Calculated properties

Crystal; Symmetry; Case; Theory; Remark; ΔH_f (E_F = E_VBM + E_g/2) [eV]
strontium hexafluorozirconate; Cmme, orthorhombic; S at the F position (S(F)), Wyckoff position 8m at (0, 0.08, 0.15), chemical-potential limit giving the lowest defect formation energy; r2SCAN with HSE06 band edges; further charges may be stable; 2.84
K₂OHBr; P2₁/m, monoclinic; vacancy on the K sublattice (V(K)), 2e (0.2, 0.25, 0.38), under optimal growth conditions for forming this defect; r2SCAN with HSE06 band edges; further charges may be stable; 0.97
ScAgBaS₃; Pnma, orthorhombic; La at the Ba position (La(Ba)), growth conditions giving the lowest defect formation energy; r2SCAN with HSE06 band edges; -; 1.13
AlGaAg₂Te₄; I-4, tetragonal; Si at the Ga position (Si(Ga)), growth conditions giving the lowest defect formation energy; r2SCAN+rVV10 with HSE06 band edges; further charges may be stable; 0.75
diantimony trisulfide; C2/m, monoclinic; interstitial H (Hᵢ), growth conditions giving the lowest defect formation energy; r2SCAN+rVV10 with HSE06 band edges; -; 0.79
Ca3MgO4; Cmmm; O vacancy, site 4h at 0.26 0 0.5, in the growth that favours it most; r2SCAN with HSE06 band edges; further charges may be stable; 0.00
C₆H₅Cu₂N₅; P2₁/c, monoclinic; vacancy on the N sublattice (V(N)), Wyckoff 4e, x = 0.36, y = 0.67, z = 0.88, equilibrated with the competing phases the compound would decompose into; r2SCAN+rVV10 with HSE06 band edges; further charges may be stable; 1.36
β-antimony sesquioxide; -; S at the O position (S(O)), 8e (0.15, 0.06, 0.86), under optimal growth conditions for forming this defect; r2SCAN with HSE06 band edges; further charges may be stable; 0.67
AlGaSrS₄; P4/nbm, tetragonal; La at the Sr position (La(Sr)), growth conditions giving the lowest defect formation energy; r2SCAN with HSE06 band edges; further charges may be stable; -0.26
carlfriesite (CaTe₃O₈); -; N at the O position (N(O)), 8f position, fractional coordinates 0.1, 0.09, 0.41, synthesis conditions most favouring the defect; r2SCAN with HSE06 band edges; -; 3.68
GaCuLa₂Se₅; Cmc2₁, orthorhombic; vacancy on the Cu sublattice (V(Cu)), growth conditions giving the lowest defect formation energy; r2SCAN+rVV10 with HSE06 band edges; -; 0.17
strontium titanium trioxide; P4mm, tetragonal; Sm at the Sr position (Sm(Sr)), growth conditions giving the lowest defect formation energy; r2SCAN with HSE06 band edges; By its imaginary polar vibration the perfect crystal would distort at 0 K, and these numbers are for the undistorted form; -1.64
Sn₂Zr₃Se₈; C2/m, monoclinic; Se-on-Sn antisite defect (Se(Sn)), growth conditions giving the lowest defect formation energy; r2SCAN+rVV10 with HSE06 band edges; further charges may be stable; 1.18
Ag2Al2Se3S; C2; Se vacancy, site 2a at 0 0.71 0, in the growth that favours it most; r2SCAN with HSE06 band edges; -; 2.17
BaPF₇; P-1, triclinic; vacancy on the F sublattice (V(F)), 2i site at (0.28, 0.59, 0.59), under the growth conditions most favorable for the defect; r2SCAN with HSE06 band edges; -; 0.55
Ac₃Si₂S₈I; C2/c, monoclinic; vacancy on the Si sublattice (V(Si)), growth conditions giving the lowest defect formation energy; r2SCAN+rVV10 with HSE06 band edges; further charges may be stable; 2.35
ordered AlSb₀.₂₅As₀.₇₅; P-43m, cubic; O at the As position (O(As)), growth conditions giving the lowest defect formation energy; r2SCAN+rVV10 with HSE06 band edges; -; 2.67
BaMg₃C₄O₁₂; R32, rhombohedral; O self-interstitial (Oᵢ), growth conditions giving the lowest defect formation energy; r2SCAN with HSE06 band edges; further charges may be stable; 1.95
MgZn2Te3; Cc; Li on Zn's site, site 4a at 0.0 0.25 0.5, in the growth that favours it most; r2SCAN+rVV10 with HSE06 band edges; -; -0.07
manganese tetraphosphide; Cc, monoclinic; N at the P position (N(P)), Wyckoff site 4a, (x, y, z) = (0.29, 0.06, 0.52), atomic chemical potentials minimizing the defect formation energy; r2SCAN with HSE06 band edges; -; 2.13
Bi₁₂GeO₂₀; I23, cubic; interstitial H (Hᵢ), growth conditions giving the lowest defect formation energy; r2SCAN with HSE06 band edges; -; 0.26
rock-salt CaO; Fm-3m; interstitial Ca, in the growth that favours it most; r2SCAN with HSE06 band edges; further charges may be stable; 4.21
InZn₂CuSe₄; I-42m, tetragonal; N at the Se position (N(Se)), growth conditions giving the lowest defect formation energy; r2SCAN with HSE06 band edges; -; 2.62
AlCuTeS; Cc, monoclinic; N at the S position (N(S)), growth conditions giving the lowest defect formation energy; r2SCAN with HSE06 band edges; further charges may be stable; 1.70